compound	space group	system	experimental value	theory	remark	result
In$_{5}$N$_{2}$As$_{2}$Sb	R3m	-	-	r²SCAN	-	density 6.070 g/cm³; mean distance to the nearest neighbour 2.406 Å; lattice constant a 4.025 Å; lattice constant c 51.12 Å; mean distance from the In site to its first shell of neighbours 2.503 Å
Y$_{2}$Pd$_{8}$Si$_{3}$As$_{2}$	Cmce	-	-	r²SCAN	-	density 8.22 g/cm³; energy above competing phases 51 meV/atom; cohesive energy 4.95 eV/atom; states at Fermi level 0.33 per eV per atom
KBi$_{2}$CuS$_{4}$	Cmc2$_{1}$	-	-	r2SCAN+rVV10	-	density 5.56 g/cm³; energy above competing phases 3 meV/atom; cohesive energy 3.45 eV/atom
zinc-blende indium monoantimonide	-	(001) plane strained biaxially by +3%	unstrained InSb (F-43m): density 5.78 g/cm³ (300 K)	r²SCAN	-	density 5.427 g/cm³; mean distance to the nearest neighbour 2.867 Å; shortest distance from In to its first shell of neighbours 2.867 Å; longest distance from In to its first shell of neighbours 2.867 Å; strain normal to the (001) plane -3.216 %
HfB	Cmcm	-	HfB (phase not stated): density 12.8 g/cm³	r²SCAN	-	density 12.19 g/cm³; cohesive energy 7.09 eV/atom; states at Fermi level 0.391 per eV per atom
Zn$_{4}$Sn$_{5}$Bi$_{6}$Te	F$\bar{4}$3m	-	-	r2SCAN+rVV10	-	density 6.97 g/cm³; energy above competing phases 61 meV/atom; cohesive energy 2.62 eV/atom; states at Fermi level 0.04 per eV per atom
AlGe	P$\bar{1}$	-	-	r²SCAN	-	density 4.20 g/cm³; energy above competing phases 29 meV/atom; cohesive energy 3.71 eV/atom; states at Fermi level 0.21 per eV per atom
Ti$_{4}$VPd$_{3}$	P4/mmm	-	-	r²SCAN	-	density 7.55 g/cm³
Ta$_{3}$Ni$_{2}$Ga	C2/m	-	-	r²SCAN	-	density 13.90 g/cm³; energy above competing phases -1 meV/atom; cohesive energy 6.33 eV/atom; states at Fermi level 0.71 per eV per atom
ZrTi$_{2}$O$_{6}$	P4$_{2}$/mnm	-	ZrTi2O6 (srilankite, Pbcn): density 4.77 g/cm³	r²SCAN	-	density 4.67 g/cm³; energy above competing phases 51 meV/atom; cohesive energy 6.98 eV/atom
a-As$_{0.49}$Sb$_{0.16}$Se$_{0.13}$S$_{0.22}$	-	-	-	r2SCAN+rVV10	a learned potential made the glass	density 4.49 g/cm³
Na2UO4	P2/m	-	Na2UO4 (phase not stated): density 5.51 g/cm³	r2SCAN+rVV10	-	density 5.51 g/cm³; cohesive energy 5.61 eV/atom
Rb$_{3}$FeF$_{6}$	Fm$\bar{3}$m	-	-	r2SCAN+U	-	density 3.76 g/cm³
HfTi$_{2}$Se$_{4}$	Pnnm	-	-	r2SCAN+rVV10	-	density 6.89 g/cm³; energy above competing phases 97 meV/atom; cohesive energy 5.22 eV/atom; states at Fermi level 0.49 per eV per atom
monoclinic bismuth scandium oxide	-	-	-	r²SCAN	-	density 7.28 g/cm³; energy above competing phases 25 meV/atom; cohesive energy 5.51 eV/atom
a-Hf$_{0.47}$Ta$_{0.33}$Si$_{0.2}$O$_{2.165}$	-	-	-	r2SCAN+rVV10	a learned potential made the glass	density 7.279 g/cm³; Young's modulus 104.508 GPa; mean coordination of the cations 5.620; mean bond length 1.985 Å; formation energy -3.300 eV/atom
Co$_{0.56}$Fe$_{0.22}$Nb$_{0.17}$B$_{0.05}$ metallic glass	-	-	-	r²SCAN	a learned potential made the glass	density 8.49 g/cm³
SnMo3SiN5	P-3	-	-	r2SCAN+rVV10	-	density 6.46 g/cm³; energy above competing phases 47 meV/atom
BiTaS$_{2}$	P6$_{3}$/mmc	-	-	rev-vdW-DF2	-	density 8.93 g/cm³; energy above competing phases 136 meV/atom; states at Fermi level 0.60 per eV per atom
Na2BeO2	P21/c	-	-	r²SCAN	-	density 2.48 g/cm³; energy above competing phases -12 meV/atom; cohesive energy 4.40 eV/atom
IrIn6Ge2	P-62m	-	-	r²SCAN	-	density 8.57 g/cm³
CrSeCl	Pmmn	-	-	r2SCAN+rVV10	-	density 4.31 g/cm³; energy above competing phases 21 meV/atom; cohesive energy 3.75 eV/atom
Ag$_{2}$In$_{5}$	I4/mmm	-	-	r²SCAN	elastically unstable	density 8.03 g/cm³
IrO(AsO$_{4}$)	P$\bar{1}$	-	-	r2SCAN+rVV10	-	density 6.09 g/cm³; energy above competing phases 144 meV/atom; cohesive energy 4.47 eV/atom
Li$_{4}$Ca$_{3}$P$_{4}$	Immm	-	-	r²SCAN	-	density 2.31 g/cm³; energy above competing phases -1 meV/atom; cohesive energy 3.47 eV/atom
amorphous As31Ge12Sb9Se48	-	-	-	r2SCAN+rVV10	a learned potential made the glass	density 4.604 g/cm³; Young's modulus 17.286 GPa; mean coordination 2.650; mean bond length 2.473 Å; formation energy -0.078 eV/atom
Ti$_{3}$Al$_{2}$	R$\bar{3}$m	-	-	r²SCAN	-	density 3.98 g/cm³; energy above competing phases 32 meV/atom; cohesive energy 4.60 eV/atom; states at Fermi level 0.51 per eV per atom
Ba4NdMn3O12	R-3m	-	-	r2SCAN+U	-	density 6.06 g/cm³
Sc$_{2}$Mg$_{3}$Co$_{3}$	R$\bar{3}$m	-	-	r²SCAN	-	density 4.02 g/cm³; energy above competing phases 34 meV/atom; cohesive energy 3.56 eV/atom; states at Fermi level 0.67 per eV per atom
CoFe$_{2}$In$_{3}$GaO$_{10}$	R3m	-	-	r2SCAN+U	-	density 6.18 g/cm³; energy above competing phases 18 meV/atom
NdZn$_{11}$	Pm$\bar{3}$m	-	-	r²SCAN	-	density 7.52 g/cm³; energy above competing phases 21 meV/atom; states at Fermi level 0.23 per eV per atom
Nb$_{2}$SiO$_{5}$	P$\bar{1}$	-	-	r²SCAN	-	density 4.91 g/cm³; energy above competing phases 64 meV/atom; cohesive energy 6.65 eV/atom